orthorhombic Mg2NiPdGe2 (space group Ibam) / r2SCAN / ΔE_hull: 55 meV/atom / E_coh: 3.71 eV/atom / density of states at the Fermi level: 0.50 per eV per atom / Sommerfeld parameter γ from the bare DOS at EF: 7.14 mJ/(mol K²) / crystallographic density Dx: 5.97 g/cm3
trigonal LiAcIr2Ga2 (space group P-3m1) / r2SCAN / ΔE_hull: 0.0 meV/atom / E_coh: 4.86 eV/atom / density of states at the Fermi level: 0.33 per eV per atom / Sommerfeld parameter γ from the bare DOS at EF: 4.68 mJ/(mol K²) / crystallographic density Dx: 10.96 g/cm3 / ΔEf with SOC: -0.671 eV/atom
monoclinic Ca3Pd2Au2 (space group C2/m) / r2SCAN / ΔE_hull: 109 meV/atom / E_coh: 3.73 eV/atom / density of states at the Fermi level: 0.39 per eV per atom / Sommerfeld parameter γ from the bare DOS at EF: 6.44 mJ/(mol K²) / crystallographic density Dx: 7.76 g/cm3 / ΔEf with SOC: -0.681 eV/atom
Li2ScSbO (space group P4/mmm) / r2SCAN / ΔE_hull: 61 meV/atom / E_coh: 4.28 eV/atom / density of states at the Fermi level: 0.02 per eV per atom / Sommerfeld parameter γ from the bare DOS at EF: 0.25 mJ/(mol K²) / crystallographic density Dx: 4.37 g/cm3 / ΔEf with SOC: -1.771 eV/atom
orthorhombic Mn4CuZnN2 (space group Amm2) / r2SCAN / ΔE_hull: 71 meV/atom / E_coh: 3.82 eV/atom / density of states at the Fermi level: 0.27 per eV per atom / Sommerfeld parameter γ from the bare DOS at EF: 5.12 mJ/(mol K²) / crystallographic density Dx: 6.76 g/cm3
Ti5Co2ZnIn2 (space group P4/mbm) / r2SCAN / ΔE_hull: 116 meV/atom / E_coh: 4.13 eV/atom / density of states at the Fermi level: 0.64 per eV per atom / Sommerfeld parameter γ from the bare DOS at EF: 15.1 mJ/(mol K²) / crystallographic density Dx: 6.68 g/cm3
trigonal La2AgAu6 (space group P-3m1) / r2SCAN / ΔE_hull: 88 meV/atom / E_coh: 4.07 eV/atom / density of states at the Fermi level: 0.43 per eV per atom / Sommerfeld parameter γ from the bare DOS at EF: 9.00 mJ/(mol K²) / crystallographic density Dx: 12.99 g/cm3 / ΔEf with SOC: -0.597 eV/atom
triclinic Ni2Ru3Rh6 (space group P-1) / r2SCAN / ΔE_hull: 64 meV/atom / E_coh: 5.47 eV/atom / density of states at the Fermi level: 1.16 per eV per atom / Sommerfeld parameter γ from the bare DOS at EF: 30.0 mJ/(mol K²) / crystallographic density Dx: 11.91 g/cm3
tetragonal ScNiRh4In2 (space group P4/mmm) / r2SCAN / ΔE_hull: 37 meV/atom / E_coh: 4.97 eV/atom / density of states at the Fermi level: 0.27 per eV per atom / Sommerfeld parameter γ from the bare DOS at EF: 5.04 mJ/(mol K²) / crystallographic density Dx: 10.04 g/cm3
Mg2ZnGa (space group P21/m) / r2SCAN / ΔE_hull: 28 meV/atom / E_coh: 2.07 eV/atom / density of states at the Fermi level: 0.27 per eV per atom / Sommerfeld parameter γ from the bare DOS at EF: 2.52 mJ/(mol K²) / crystallographic density Dx: 4.14 g/cm3
monoclinic La4IrSb (space group P21/m) / r2SCAN / ΔE_hull: 90 meV/atom / E_coh: 5.05 eV/atom / density of states at the Fermi level: 0.84 per eV per atom / Sommerfeld parameter γ from the bare DOS at EF: 11.88 mJ/(mol K²) / crystallographic density Dx: 7.34 g/cm3 / ΔEf with SOC: -0.813 eV/atom
tetragonal EuMgPb2 (space group P4/mmm) / r2SCAN / ΔE_hull: 33 meV/atom / E_coh: 2.84 eV/atom / density of states at the Fermi level: 0.49 per eV per atom / Sommerfeld parameter γ from the bare DOS at EF: 4.60 mJ/(mol K²) / crystallographic density Dx: 8.76 g/cm3 / ΔEf with SOC: -0.474 eV/atom
monoclinic YPt3Si2 (space group C2/m) / r2SCAN / ΔE_hull: 5 meV/atom / E_coh: 6.19 eV/atom / density of states at the Fermi level: 0.46 per eV per atom / Sommerfeld parameter γ from the bare DOS at EF: 6.54 mJ/(mol K²) / crystallographic density Dx: 12.08 g/cm3 / ΔEf with SOC: -1.086 eV/atom
SrMnGa3 (space group I-4m2) / r2SCAN / ΔE_hull: 28 meV/atom / E_coh: 3.14 eV/atom / density of states at the Fermi level: 0.24 per eV per atom / Sommerfeld parameter γ from the bare DOS at EF: 2.85 mJ/(mol K²) / crystallographic density Dx: 5.65 g/cm3
Nd6Pd13Zn4 (space group Im-3m) / r2SCAN / ΔE_hull: 0.0 meV/atom / density of states at the Fermi level: 0.33 per eV per atom / Sommerfeld parameter γ from the bare DOS at EF: 17.7 mJ/(mol K²) / crystallographic density Dx: 9.39 g/cm3
orthorhombic Ba2Pd3Bi5 (space group Ibam) / r²SCAN+rVV10 / ΔE_hull: 49 meV/atom / E_coh: 3.67 eV/atom / density of states at the Fermi level: 0.42 per eV per atom / Sommerfeld parameter γ from the bare DOS at EF: 9.9 mJ/(mol K²) / crystallographic density Dx: 9.68 g/cm3 / ΔEf with SOC: -0.597 eV/atom
rhombohedral Ca2Ag2Au15 (space group R-3m) / r2SCAN / ΔE_hull: 27 meV/atom / E_coh: 3.50 eV/atom / density of states at the Fermi level: 0.24 per eV per atom / Sommerfeld parameter γ from the bare DOS at EF: 10.8 mJ/(mol K²) / crystallographic density Dx: 14.51 g/cm3 / ΔEf with SOC: -0.284 eV/atom
Pd2Cu (space group I4/mmm) / r2SCAN / ΔE_hull: 0.0 meV/atom / E_coh: 4.11 eV/atom / density of states at the Fermi level: 0.96 per eV per atom / Sommerfeld parameter γ from the bare DOS at EF: 6.81 mJ/(mol K²) / crystallographic density Dx: 11.07 g/cm3
tetragonal Y2Rh5InGa2 (space group P4/mbm) / r2SCAN / ΔE_hull: 0.0 meV/atom / E_coh: 5.19 eV/atom / density of states at the Fermi level: 0.43 per eV per atom / Sommerfeld parameter γ from the bare DOS at EF: 10.2 mJ/(mol K²) / crystallographic density Dx: 9.22 g/cm3
orthorhombic ScMnAl (space group Amm2) / r2SCAN / ΔE_hull: 23 meV/atom / E_coh: 4.00 eV/atom / density of states at the Fermi level: 0.62 per eV per atom / Sommerfeld parameter γ from the bare DOS at EF: 4.38 mJ/(mol K²) / crystallographic density Dx: 4.02 g/cm3
tetragonal Ti5In2Bi (space group I4/mmm) / r2SCAN / ΔE_hull: 36 meV/atom / E_coh: 4.02 eV/atom / density of states at the Fermi level: 0.64 per eV per atom / Sommerfeld parameter γ from the bare DOS at EF: 12.08 mJ/(mol K²) / crystallographic density Dx: 7.42 g/cm3 / ΔEf with SOC: -0.193 eV/atom
orthorhombic Sr3Cu6P5 (space group Pmmn) / r2SCAN / ΔE_hull: 51 meV/atom / E_coh: 3.89 eV/atom / density of states at the Fermi level: 0.33 per eV per atom / Sommerfeld parameter γ from the bare DOS at EF: 10.9 mJ/(mol K²) / crystallographic density Dx: 5.48 g/cm3
orthorhombic CuInUTe3 (space group Cmcm) / r²SCAN+rVV10 / ΔE_hull: 74 meV/atom / E_coh: 3.98 eV/atom / density of states at the Fermi level: 0.33 per eV per atom / Sommerfeld parameter γ from the bare DOS at EF: 4.68 mJ/(mol K²) / crystallographic density Dx: 7.38 g/cm3 / ΔEf with SOC: -0.584 eV/atom
tetragonal Zr2CoPdCu2In2 (space group P-4m2) / r2SCAN / ΔE_hull: 9 meV/atom / E_coh: 4.50 eV/atom / density of states at the Fermi level: 0.32 per eV per atom / Sommerfeld parameter γ from the bare DOS at EF: 6.08 mJ/(mol K²) / crystallographic density Dx: 8.80 g/cm3
tetragonal NiPd5Au4 (space group P4/mmm) / r2SCAN / ΔE_hull: 16 meV/atom / E_coh: 3.96 eV/atom / density of states at the Fermi level: 0.53 per eV per atom / Sommerfeld parameter γ from the bare DOS at EF: 12.4 mJ/(mol K²) / crystallographic density Dx: 14.75 g/cm3 / ΔEf with SOC: -0.083 eV/atom
rhombohedral K6BiF12 (space group R-3) / r2SCAN / ΔE_hull: 106 meV/atom / E_coh: 3.44 eV/atom / density of states at the Fermi level: 0.64 per eV per atom / Sommerfeld parameter γ from the bare DOS at EF: 28.7 mJ/(mol K²) / crystallographic density Dx: 2.79 g/cm3 / ΔEf with SOC: -2.470 eV/atom
tetragonal Sr10RhRu4O20 (space group I4/m) / r2SCAN / ΔE_hull: 0.0 meV/atom / E_coh: 5.35 eV/atom / density of states at the Fermi level: 0.07 per eV per atom / Sommerfeld parameter γ from the bare DOS at EF: 5.6 mJ/(mol K²) / crystallographic density Dx: 5.88 g/cm3
monoclinic AgZn4Ga5 (space group C2/m) / r2SCAN / ΔE_hull: 118 meV/atom / E_coh: 2.19 eV/atom / density of states at the Fermi level: 0.32 per eV per atom / Sommerfeld parameter γ from the bare DOS at EF: 7.6 mJ/(mol K²) / crystallographic density Dx: 6.99 g/cm3
trigonal Ca2Ga6Al (space group P-3m1) / r2SCAN / ΔE_hull: 45 meV/atom / E_coh: 3.16 eV/atom / density of states at the Fermi level: 0.32 per eV per atom / Sommerfeld parameter γ from the bare DOS at EF: 6.84 mJ/(mol K²) / crystallographic density Dx: 4.97 g/cm3
Sc4Pt2In5 (space group P2/m) / r2SCAN / ΔE_hull: 23 meV/atom / E_coh: 4.39 eV/atom / density of states at the Fermi level: 0.52 per eV per atom / Sommerfeld parameter γ from the bare DOS at EF: 13.5 mJ/(mol K²) / crystallographic density Dx: 8.05 g/cm3 / ΔEf with SOC: -0.800 eV/atom
trigonal La3PTe2 (space group P-3m1) / r²SCAN+rVV10 / ΔE_hull: 11 meV/atom / E_coh: 5.42 eV/atom / density of states at the Fermi level: 0.46 per eV per atom / Sommerfeld parameter γ from the bare DOS at EF: 6.54 mJ/(mol K²) / crystallographic density Dx: 6.17 g/cm3 / ΔEf with SOC: -1.878 eV/atom
W2Ru5SiB2 (space group P4/mbm) / r2SCAN / ΔE_hull: 0.0 meV/atom / E_coh: 6.85 eV/atom / density of states at the Fermi level: 0.37 per eV per atom / Sommerfeld parameter γ from the bare DOS at EF: 8.7 mJ/(mol K²) / crystallographic density Dx: 12.64 g/cm3 / ΔEf with SOC: -0.391 eV/atom